## CdZn2Te3 in P31m, #157
Stillinger-Weber (force field) results
C44: 17.80 GPa
Poisson's ratio (Voigt–Reuss–Hill average): 0.319
longitudinal acoustic velocity (polycrystalline average): 3.702 km s⁻¹
speed of sound (shear waves, polycrystal): 1.911 km s⁻¹
Debye temperature Θ_D from the average sound velocity: 204.7 K

## RhBO3 in R-3c, #167, holes
r2SCAN + SOC results
remark: The undoped crystal's own electrons and holes change the coefficient by 10 μV/K or more up to 10¹⁸ per cm³ at 900 K, and the second set's often at heavier doping and lower temperature too. Those values hang on the gap, and on giving electrons and holes the same relaxation time. r2SCAN usually makes a gap too narrow. HSE06 gives these bands a gap of 3.13 eV
Seebeck coefficient α for a doping density of 1e+18/cm³ at 900 K: 824 μV K⁻¹
Seebeck coefficient α for a doping density of 1e+19/cm³ at 900 K: 704 μV K⁻¹
Seebeck coefficient α for a doping density of 1e+20/cm³ at 900 K: 507 μV K⁻¹
Seebeck coefficient α for a doping density of 1e+21/cm³ at 900 K: 308 μV K⁻¹

## CoIrCuSi in F-43m, #216
r²SCAN results
imaginary part of the interband dielectric function at 0.5 eV: 35
imaginary part of the interband dielectric function at 0.75 eV: 51
imaginary part of the interband dielectric function at 1 eV: 47
imaginary part of the interband dielectric function at 1.25 eV: 46
imaginary part of the interband dielectric function at 1.5 eV: 26
imaginary part of the interband dielectric function at 2 eV: 15

## PaHSeCl in R3m, #160
HSE06 results
computed minimum direct band gap: 2.00 eV

## CrPt2Zn in I4/mmm, #139
r²SCAN results
imaginary part of the interband dielectric function at 0.5 eV: 21
imaginary part of the interband dielectric function at 0.75 eV: 33
imaginary part of the interband dielectric function at 1 eV: 33
imaginary part of the interband dielectric function at 1.25 eV: 33
imaginary part of the interband dielectric function at 1.5 eV: 40
imaginary part of the interband dielectric function at 2 eV: 44

## Sr2BrCl3 in Amm2, #38
r2SCAN+rVV10 shifted to the HSE06 gap results
refractive index in the long-wavelength limit: 1.63
ion-clamped dielectric constant: 2.67
real refractive index (589 nm): 1.65
long-wavelength refractive-index anisotropy: 0.033
birefringence value (Δn) at λ = 589 nm: 0.035
Abbe no.: 43

## Ce4Pt3GeIn2 in Amm2, #38
GGA-PBEsol results
heat of formation: -0.88 eV atom⁻¹

## Dion–Jacobson CsBiNb2O7
r²SCAN results
vibrational free energy F_vib at T = 50 K: 58 meV/atom
vibrational free energy F_vib at T = 100 K: 55 meV/atom
vibrational free energy F_vib at T = 200 K: 42 meV/atom
vibrational free energy F_vib at T = 298 K: 20 meV/atom
vibrational free energy F_vib at T = 600 K: -85 meV/atom
vibrational free energy F_vib at T = 1000 K: -280 meV/atom

## Ti3NbCN3 in P4/mmm
GFN1-xTB (tight binding) results
atomic volume: 8.8 Å^3/atom

## CoBe in Pm-3m, #221
PBEsol+DMFT at 600 K with a fixed double counting, paramagnetic results
gap in the paramagnetic DMFT spectral function: 0.0 eV
ratio of the DMFT effective mass to the band mass: 1.53
electronic specific heat coefficient γ per formula unit from dynamical mean-field theory: 9.0 mJ/(mol K²)
maximum root-mean-square z component of the instantaneous local moment in DMFT: 1.31 Bohr magnetons
maximum persistent local moment μ_loc (one Cartesian component, paramagnetic DMFT): 0.24 Bohr magnetons

## TaMnNiPt in Pmmm
r²SCAN results
N_5d(E_F) of Ta in states/(eV·Ta atom): 0.32
N_3d(E_F) of Mn in states/(eV·Mn atom): 0.32
N_3d(E_F) of Ni in states/(eV·Ni atom): 0.27
N_5d(E_F) of Pt in states/(eV·Pt atom): 0.13

## Ca2NiPt2 in Immm, #71
r²SCAN results
shear modulus: 40.7 GPa
Young modulus: 107 GPa
Poisson's ratio (μ): 0.32
mass density: 8.82 g/cm³
bulk modulus under hydrostatic loading: 95.0 GPa
universal anisotropy index A^U: 1.2

## Ta2W2Ag in I4/mmm, #139
HSE06 results
computed band gap: 0.00 eV

## SrRuIn4 in Pmma, #51
r²SCAN results
principal EFG component V_zz at the Sr site: -4.41 ×10²¹ V/m²
EFG asymmetry parameter η at the Sr site: 0.87
absolute value of the nuclear quadrupole coupling constant of strontium: 32.6 MHz
highest NQR transition frequency for Sr: 5.08 MHz
principal EFG component V_zz at the Ru site: 2.03 ×10²¹ V/m²
EFG asymmetry parameter η at the Ru site: 0.92

## K3NpZr2Te6 in P-1, #2
r2SCAN+rVV10 results
atomic volume: 33.0 Å^3/atom

## Y2ZnMnO6 in P21/c, #14, temp. 300 K
r2SCAN+U results
κ_L ∥ a (within one 100 nm grain): 3.5 W/(m K)
phonon thermal conductivity in the b direction inside one 100 nm grain: 3.4 W/(m K)
grain-interior phonon thermal conductivity parallel to c at 100 nm grain size: 3.7 W/(m K)

## SrZnOTe in P63mc, #186, free carriers (electrons)
HSE06 + SOC results
(S²σ/τ)_max at T = 300 K subject to abs(S) ≥ 100 μV/K: 1.9 ×10¹⁰ W/(m K² s)

## W2Mo2Si7Ge in I4mm, #107, pressure: 3 GPa
r²SCAN results
lowest optical phonon frequency at Γ (imaginary shown as negative): 157.9 1/cm

## MgHg2Se2S in Cmc21, #36
r2SCAN+rVV10 results
K/G: 3.84
speed of sound (longitudinal): 3.40 km s⁻¹
transverse speed of sound: 1.49 km s⁻¹
Debye sound velocity v_D: 1.69 km s⁻¹
θ_D: 168 K
κ_min: 0.40 W/(m K)

## LaMg3As3 in P63mc, #186
r2SCAN+rVV10 results
mass density: 4.10 g/cm³
cohesive energy E_c: 3.76 eV atom⁻¹

## ThPa3O8 in R-3m, #166
r²SCAN results
net μ_spin (SOC): 1.40 μB per formula unit

## Co3F10 in P21
r2SCAN+U results
incompressibility: 23 GPa

## Sc6PtCu2 in Immm, #71
r²SCAN results
resistivity × MFP, worst axis: 27.7 ×10⁻¹⁶ Ω m²
spin polarisation of the current: 11 %

## HfTiMoAl in F-43m, #216
r²SCAN results
density of states at the Fermi level with spin-orbit coupling: 0.64 per eV per atom

## Fm-3m SrS(100) on Pbcn MgTe2O5(010)
r2SCAN+rVV10 results
interface separation energy: 0.663 J/m2
smallest cross-interface atomic separation: 2.44 Å
interface dipole potential: -0.870 eV

## Li2O2 in P-62m
r²SCAN results
ion-clamped dielectric constant: 2.74
ionic permittivity: 5.62
real part of the refractive index: 1.66
double refraction: 0.306
reflectivity below the band gap: 0.061
high-frequency polarizability α_∞: 2.82 Å³ per formula unit

## Ti6RhGa5 in Immm, #71
r²SCAN results
fractional change in magnetic moment per fractional change in volume: 3.41
bulk modulus under hydrostatic loading: 131 GPa

## LaBiGeO5 in Pbca
r2SCAN shifted to the HSE06 gap + SOC results
n_a(589 nm): 2.08
real part of the refractive index for E ∥ b at 589 nm: 2.06
refractive index n in the crystallographic c direction at λ = 589 nm: 2.06

## Ca2SnO4 in Imma, #74, Al replacing Sn
r2SCAN with HSE06 band edges results
remark: further charges may be stable
(0/-) level relative to the valence band maximum: 1.49 eV
(0/-) level's depth below the conduction band minimum: 2.25 eV

## SrCO3 in R3m, #160
PBEsol+D3(BJ) results
lowest optical phonon frequency at Γ (imaginary shown as negative): 186.9 1/cm

## Cu3SbTe4 in Pmn21, #31, Bi replacing Sb, 1-in-4 replacement
GGA-PBEsol results
substitution energy: -0.09 eV

## CrNi in P4/mmm, #123
r²SCAN results
elastic modulus c11: 308 GPa
elastic modulus c12: 28.2 GPa
elastic modulus c13: 119 GPa
elastic modulus c33: 300 GPa
elastic modulus c44: 157 GPa
elastic modulus c66: 49.6 GPa